Within r²SCAN, Ca₂Rh₅AlP₂ (P4/mbm) is found to have a main component V_zz of the EFG tensor at Ca of 2.08 ×10²¹ V/m², a (V_xx − V_yy)/V_zz at the Ca site of 0.87, a Ca quadrupolar coupling magnitude of 2.06 MHz, a Ca NQR frequency ν_NQR (highest line) of 0.405 MHz, a main component V_zz of the EFG tensor at Al of 0.78 ×10²¹ V/m² and a (V_xx − V_yy)/V_zz at the Al site of 0.00.
Within r2SCAN+U, Ca2NbMoO6 (P21/c) is found to have a main component V_zz of the EFG tensor at Ca of -2.30 ×10²¹ V/m², a (V_xx − V_yy)/V_zz at the Ca site of 0.25, a Ca quadrupolar coupling magnitude of 2.27 MHz, a Ca NQR frequency ν_NQR (highest line) of 0.484 MHz, a main component V_zz of the EFG tensor at Nb of -1.84 ×10²¹ V/m² and a (V_xx − V_yy)/V_zz at the Nb site of 0.67.